DFT results

Q: What does r2SCAN give for iron disilicide (space group Cmce)?
A: The conventional cell volume is 586.6 Å³ and the number of atoms in the cell is 48.

Task: estimate the r2SCAN result for Ca3Pt3Al (space group Cmcm).
Answer: conventional cell volume (28 atoms) 613.5 Å³

Task: estimate the r2SCAN result for ScPdNiGa (space group F-43m).
Answer: conventional cell volume (Z = 4) 236.7 Å³ and volume per atom 14.79 Å³

Task: estimate the N12 result for Al3InAsBi3 (space group Pmm2).
Answer: conventional cell volume 247.0 Å³ and number of formula units Z 1

Task: estimate the PBE result for AgScSe2 (space group I41/amd).
Answer: conventional cell volume (Z = 4) 363.1 Å³

Task: estimate the r2SCAN result for CoNi15Cu4 (space group Cmme).
Answer: conventional cell volume 856.8 Å³, number of formula units Z 4 and volume per atom 10.71 Å³

Task: estimate the HSE06 result for InGe2 (space group C2/m).
Answer: conventional cell volume 127.8 Å³ and number of formula units Z 2

Task: estimate the PET-MAD-S 1.6+D3(BJ) (machine-learned potential) result for α-platinic oxide (space group P-3m1).
Answer: conventional cell volume 34.36 Å³ and number of atoms in the cell 3

Q: What does r2SCAN+rVV10 give for LiTlI4 (space group I-4)?
A: The conventional cell volume is 478.4 Å³ and the number of formula units Z is 2.

Task: estimate the SevenNet-l3i5 (machine-learned potential) result for PdNi2Si2 (space group I4/mmm).
Answer: conventional cell volume (10 atoms) 130.0 Å³ and volume per atom 13.00 Å³

Task: estimate the r2SCAN result for SrTaO3 (space group R-3m).
Answer: conventional cell volume (hexagonal axes) 196.5 Å³ and number of formula units Z 3

Q: What does PET-OMat-S+D3(BJ) (machine-learned potential) give for In4GaAs2Sb3 (space group Cm)?
A: The conventional cell volume is 621.4 Å³ and the number of formula units Z is 2.

Task: estimate the r2SCAN result for C40 niobium digermanide.
Answer: conventional cell volume (9 atoms) 145.5 Å³

Task: estimate the PBE0 result for CsRbF4 (space group I41/amd).
Answer: conventional cell volume 537.4 Å³ and number of formula units Z 4

Task: estimate the optPBE-vdW result for Pb2Nb2O7 (space group C2/m) (remark: doubtful: it relaxed to a cell whose proportions differ from the given one's by over 8%).
Answer: conventional cell volume 367.8 Å³ and number of formula units Z 2

Task: estimate the PBE+D3(BJ) result for 1T-titanium(IV) telluride (space group P-3m1).
Answer: conventional cell volume 75.37 Å³ and number of formula units Z 1

Q: What does MACE-MPA-0 (machine-learned potential) give for Ta6C (space group P-31m)?
A: The conventional cell volume is 117.2 Å³ and the number of atoms in the cell is 7.

Task: estimate the PBEsol result for K2Te3 (space group Pnma).
Answer: conventional cell volume (20 atoms) 722.0 Å³ and volume per atom 36.10 Å³

Q: What does r2SCAN+rVV10 give for NaLiSbCl6 (space group P-31c)?
A: The conventional cell volume (18 atoms) is 436.0 Å³.

Task: estimate the HSE06 result for ScHfTi4 (space group P-6).
Answer: conventional cell volume (6 atoms) 115.2 Å³

Task: estimate the MACE-MPA-0 (machine-learned potential) result for Nb2Re (space group Fmmm).
Answer: conventional cell volume (Z = 4) 203.5 Å³

Q: What does r2SCAN+rVV10 give for ThAsSe (space group I4/mmm)?
A: The conventional cell volume (12 atoms) is 288.8 Å³ and the volume per atom is 24.07 Å³.

Q: What does r2SCAN+rVV10 give for CuInUTe3 (space group Cmcm)?
A: The conventional cell volume is 719.0 Å³, the number of formula units Z is 4 and the volume per atom is 29.96 Å³.

Q: What does PBE give for In2Al5P2As5 (space group R3m)?
A: The conventional cell volume (hexagonal axes) is 1021 Å³ and the number of atoms in the cell is 42.

Q: What does PET-MAD-S 1.6 (machine-learned potential) give for PtPd2In (space group P4/mmm)?
A: The conventional cell volume is 64.11 Å³, the number of atoms in the cell is 4 and the volume per atom is 16.03 Å³.

Task: estimate the rev-vdW-DF2 result for KAs4O6Br (space group P6/mmm).
Answer: conventional cell volume 216.7 Å³ and number of formula units Z 1

Task: estimate the r2SCAN result for Li3SrTaO5 (space group P-1).
Answer: conventional cell volume (20 atoms) 235.4 Å³ and volume per atom 11.77 Å³

Q: What does r2SCAN give for SrLa3Cr4O12 (space group Cm)?
A: The conventional cell volume (40 atoms) is 461.6 Å³.

Q: What does MACE-MPA-0 (machine-learned potential) give for LaO (space group R3m)?
A: The conventional cell volume (hexagonal axes, Z = 3) is 130.0 Å³ and the volume per atom is 21.67 Å³.

Q: What does PBEsol give for Y2AgSe (space group Cmcm)?
A: The conventional cell volume (16 atoms) is 377.8 Å³.

Task: estimate the LAK result for NbRuCoAl (space group F-43m).
Answer: conventional cell volume (16 atoms) 232.3 Å³ and volume per atom 14.52 Å³

Q: What does HSE06+D3 give for LiCd2InTe4 (space group I-42m)?
A: The conventional cell volume is 513.4 Å³ and the number of atoms in the cell is 16.